DFT results

crystal; space group; method; result
Sn3Ge2SiN8; R3m; GGA-PBEsol; "conventional cell volume (hexagonal axes) 471.7 Å³; number of formula units Z 3"
ordered Ge0.5Sn0.5O2; Pmmm; MACE-MPA-0 (machine-learned potential); unit cell volume (12 atoms) 134.8 Å³
In4Sb3Se; Pmm2; r2SCAN-L; "unit cell volume 225.0 Å³; number of atoms in the cell 8"
SrInSnH; P3m1; GGA-PBEsol; unit cell volume (Z = 1) 94.98 Å³
AcThBiTe; P4/mmm; r²SCAN; "unit cell volume 143.6 Å³; number of formula units Z 1"
CaCoSb2; P4/nmm; GGA-PBEsol; "unit cell volume 178.4 Å³; number of atoms in the cell 8"
Bi6Te5Se; P3m1; PET-OMAD-S+D3(BJ) (machine-learned potential); "unit-cell volume 370.6 Å³; number of atoms in the cell 12"
Ti4N4Cl3Br; Fmm2; r2SCAN+D3(BJ)-ATM; "volume of the unit cell 826.8 Å³; number of formula units Z 4"
Na3SnBi2; C2/m; r2SCAN+rVV10; cell volume V (Z = 4) 662.6 Å³
Cs15NaPd8I16Cl32; Imm2; HSEsol; "unit cell volume 4684 Å³; number of atoms in the cell 144; volume per atom 32.53 Å³"
Y7Ni5In6Ge3; P-6; r²SCAN; "unit-cell volume 433.9 Å³; number of atoms in the cell 21"
Tb2W2Si2C; C2/m; r²SCAN; "cell volume V (14 atoms) 275.7 Å³; volume per atom 19.69 Å³"
Cu2AlGaSe2Te2; C2; HSE; "unit-cell volume 397.0 Å³; number of atoms in the cell 16"
TiGeMoS4; P321; r2SCAN+rVV10; cell volume (Z = 8) 1099 Å³
indium(I) bromide; Cmcm; rev-vdW-DF2; conventional cell volume (8 atoms) 257.3 Å³
NbHTe2; R3m; r2SCAN+rVV10; "volume of the conventional unit cell (hexagonal axes) 247.2 Å³; number of formula units Z 3"